First-principles data

crystal, symmetry, case, theory, remark, result
LaHBrI, P3̄m1, -, LDA, -, E_f -1.77 eV/atom
K₂CrO₄ (potassium chromate(VI)), Pnma, -, r2SCAN+D3, -, maximum phonon frequency at Γ with the non-analytical term correction 994 cm-1
Pt in place of Er at the interface of Er3Si5(11-21) on Si(001), -, 1.69×10¹⁴ per cm², r²SCAN, another sort of site lies lower; an idealized interface; this method failed its lab check, E_seg (relative to bulk Er₃Si₅) -0.45 eV; n-SBH shift relative to the undoped interface 0.07 eV
K2NiF4-type K₂FeF₄, -, -, r2SCAN+U and HSE06, -, high-frequency dielectric constant 2.04; ε_0 − ε_∞ 6.22; optical index n 1.43; birefringence δ 0.011; reflectance in the transparent region below the gap 0.031; α_el 6.90 Å³ per formula unit
CuC₃N₃H₄Br, P1̄, n-type conduction, r2SCAN + SOC, -, thermopower S with 1e+18 carriers/cm³ at room temperature -718 μV K⁻¹; thermopower S with 1e+19 carriers/cm³ at room temperature -520 μV K⁻¹; thermopower S with 1e+20 carriers/cm³ at room temperature -323 μV K⁻¹; thermopower S with 1e+21 carriers/cm³ at room temperature -136 μV K⁻¹
Cs3Ag2I7, I4/mmm, -, r2SCAN+rVV10, -, ε_1 at 633 nm 0.79; dielectric loss factor ε″ at 633 nm wavelength 1.5
kesterite-type copper zinc tin sulfide, -, "temperature: 300, grain: 20, mass of: S, mass: 27.0", "Boltzmann equation in r2SCAN, with S's mass set to 27", -, "coherence fraction κ_C/(κ_P + κ_C) at room temperature from r2SCAN BTE calculations with one element's mass modified 1.31 %; r2SCAN BTE 4ph share of heat-carrying phonon scattering at room temperature with mass substitution on one element 17.9 %; phonon mean free path at 50% cumulative lattice thermal conductivity at room temperature (BTE, r2SCAN, one element's mass changed) 196.1 nm; lattice thermal conductivity along the a axis at room temperature from the Boltzmann transport equation in r2SCAN with the atomic mass of one element changed 9.45 W m⁻¹ K⁻¹; b-axis lattice thermal conductivity at room temperature (BTE, r2SCAN) with the atomic mass of one element changed 9.45 W m⁻¹ K⁻¹; phonon thermal conductivity in the c direction at room temperature from the BTE with r2SCAN force constants and one element assigned a different mass 9.56 W m⁻¹ K⁻¹"
InSiTe₃, P3̄1m, -, r2SCAN+rVV10, -, single-crystal elastic constant C11 82.0 GPa; single-crystal elastic constant C12 26.2 GPa; single-crystal elastic constant C13 9.6 GPa; single-crystal elastic constant C33 28.8 GPa; single-crystal elastic constant C44 8.3 GPa; single-crystal elastic constant C15 1.7 GPa
ScSbS₂F₂, Pmn2₁, -, rVV10, -, softest optical mode frequency at q = 0 (negative if unstable) 36.31 cm-1
Y3Zn3Ga8, Immm, -, r²SCAN, -, E_f -0.49 eV/atom
La₂Zn₃In₅, Ibam, -, r²SCAN, -, ε_1 at 633 nm -1.8; dielectric loss factor ε″ at 633 nm wavelength 29
MgZn₃O₄, Pmn2₁, at T = 600 K, r²SCAN, -, cubic force at classical thermal amplitudes (% of harmonic) 29; four-phonon percentage of the total scattering rate of heat-carrying phonons 16; percentage of lattice thermal conductivity from wave-like tunnelling 4
"TiSi₂ in contact with Si (111), with Sc segregated at the interface", -, -, r2SCAN with HSE06 band edges, this method failed its lab check, φ_Bn 0.34 eV; φ_Bp 0.78 eV
α-Al2O3, R-3c, Ti on Al's site next to Zn on Al's site, r²SCAN, -, E_bind for (Ti_Al–Zn_Al)⁺² from Ti_Al⁺¹ + Zn_Al⁺¹ (energy cost of separating the pair) -0.30 eV; E_bind for (Ti_Al–Zn_Al)⁺¹ from Ti_Al⁺¹ + Zn_Al⁰ (energy cost of separating the pair) 0.14 eV; E_bind for (Ti_Al–Zn_Al)⁰ from Ti_Al⁺¹ + Zn_Al⁻¹ (energy cost of separating the pair) 0.70 eV; E_bind for (Ti_Al–Zn_Al)⁻¹ from Ti_Al⁰ + Zn_Al⁻¹ (energy cost of separating the pair) 0.15 eV; E_bind for (Ti_Al–Zn_Al)⁻² from Ti_Al⁻¹ + Zn_Al⁻¹ (energy cost of separating the pair) -0.44 eV
Cu₂ZrSe₃, C2/m, -, r²SCAN, -, V_zz(Zr) -4.92 ×10²¹ V/m²; Zr-site field-gradient asymmetry parameter 0.35; absolute value of the nuclear quadrupole coupling constant of zirconium 20.9 MHz; highest ν_NQR(Zr) 6.13 MHz
CaHfSb₂, R3̄m, -, vdW-DF, doubtful: it includes the strain energy of another functional's geometry, E_f -0.76 eV/atom